First-principles data

DFT-PBEsol gives C5SiN8 (I-4) a unit-cell volume of 178.2 Å³, a number of formula units Z of 2 and a volume per atom of 6.364 Å³.
DFT-r2SCAN predicts that IrAsSe (#31) has a unit cell volume of 110.3 Å³, a number of formula units Z of 2 and a volume per atom of 18.39 Å³.